First-principles data

Formula  Symmetry  Theory  Cell volume V (8 atoms) [Å³]
hexagonal Co3Si  P6_3/mmc  MACE-MPA-0 (machine-learned potential)  85.37